{"formula": "Nb1 O10 Ta3", "sg": "Pm", "xc": "PBE", "unit cell volume [Å³]": 249.0, "number of formula units Z": 1, "volume per atom [Å³]": 17.79}
{"formula": "Sc5Ga3N8", "sg": "Pmmm", "xc": "HSE06", "unit cell volume [Å³]": 170.6, "number of formula units Z": 1}
{"formula": "SrPd2Au4", "sg": "I4/mmm", "xc": "r2SCAN", "unit cell volume (14 atoms) [Å³]": 268.4}
{"formula": "Co2 Ge2 La1 Si4 Y1", "sg": "Amm2", "xc": "GAM", "unit cell volume [Å³]": 313.8, "number of atoms in the cell": 20, "volume per atom [Å³]": 15.69}
{"formula": "O6 Sn1 Ti2", "sg": "P4₂/mnm", "xc": "r²SCANh", "unit cell volume [Å³]": 195.3, "number of formula units Z": 2, "volume per atom [Å³]": 10.85}
{"formula": "CdCl2-type CdBr2", "sg": "R-3m", "xc": "PBE+D3(BJ)", "unit cell volume (hexagonal axes) [Å³]": 261.4, "number of formula units Z": 3}
{"formula": "RbTlZn2Sb2", "sg": "P-3m1", "xc": "PBEsol", "unit cell volume (6 atoms) [Å³]": 181.4, "volume per atom [Å³]": 30.24}
{"formula": "IrNi3Si8", "sg": "R-3m", "xc": "PET-MAD-S 1.6 (machine-learned potential)", "unit cell volume (hexagonal axes) [Å³]": 487.5, "number of atoms in the cell": 36}
{"formula": "As2 O1 Si1 Ti1", "sg": "Cm", "xc": "SevenNet-0 (machine-learned potential)", "remark": "doubtful: it relaxed to a cell whose proportions differ from the given one's by over 8%", "unit cell volume [Å³]": 180.1, "number of atoms in the cell": 10}
{"formula": "K2CaCdSb2", "sg": "P-4m2", "xc": "HSE06", "unit cell volume (Z = 1) [Å³]": 210.2}
{"formula": "bismuth oxyiodate", "sg": "Pca2₁", "xc": "r2SCAN", "unit cell volume [Å³]": 361.7, "number of atoms in the cell": 24}
{"formula": "La2 O5 Zn2", "sg": "Pnma", "xc": "r2SCAN", "unit cell volume [Å³]": 500.0, "number of atoms in the cell": 36, "volume per atom [Å³]": 13.89}
{"formula": "SrNiPt", "sg": "Imma", "xc": "SevenNet-0 (machine-learned potential)", "unit cell volume [Å³]": 225.5, "number of atoms in the cell": 12}
{"formula": "Co2 Mg1 Ni2 Y1", "sg": "Imm2", "xc": "PBEsol", "unit cell volume [Å³]": 164.6, "number of atoms in the cell": 12}
{"formula": "KGe2N3", "sg": "Cmc21", "xc": "r2SCAN", "unit cell volume (Z = 4) [Å³]": 313.2, "volume per atom [Å³]": 13.05}
{"formula": "In6 Sr5", "sg": "P-6m2", "xc": "r2SCAN", "unit cell volume [Å³]": 365.1, "number of atoms in the cell": 11, "volume per atom [Å³]": 33.19}